Calculated properties

Formula; Symmetry; Functional; Result
La1 Si2 Sr1 Zn2; P-3m1; r²SCAN+D4; "volume of the conventional unit cell 137.7 Å³; number of formula units Z 1; volume per atom 22.95 Å³"
NaLiBi2O6; R3; MACE-MPA-0 (machine-learned potential); "volume of the unit cell (hexagonal axes) 391.7 Å³; number of formula units Z 3"
O1 S1 Sb2 Se1; C2/m; r²SCAN+D3(BJ); unit cell volume (20 atoms) 456.2 Å³
NiAuIn; Imma; r2SCAN; "unit cell volume 219.6 Å³; number of formula units Z 4; volume per atom 18.30 Å³"
andradite garnet Ca3Fe2Si3O12; -; r²SCAN+U; "volume of the conventional unit cell 1758 Å³; number of formula units Z 8"
Mg8Cd15ZnS24; P1; r²SCANh; "unit cell volume 1156 Å³; number of formula units Z 1"
SrPtAs; Fdd2; HSE06; unit-cell volume (Z = 8) 554.6 Å³
Ca3Ag4ZnAs4S12; R3; r2SCAN; "unit-cell volume (hexagonal axes) 1825 Å³; number of atoms in the cell 72; volume per atom 25.35 Å³"
Li8PtO6; R-3; PET-OMat-S (machine-learned potential); "unit cell volume (hexagonal axes) 390.0 Å³; number of formula units Z 3; volume per atom 8.667 Å³"
F10 H4 K3 Rh1; P1; r²SCAN+rVV10; "conventional cell volume 238.3 Å³; number of formula units Z 1"
Ge2 Pt3; Cmcm; HSE06; "cell volume V 320.7 Å³; number of formula units Z 4"
Ba1 Cl1 Te1; C2/m; LDA; volume of the conventional unit cell (12 atoms) 380.4 Å³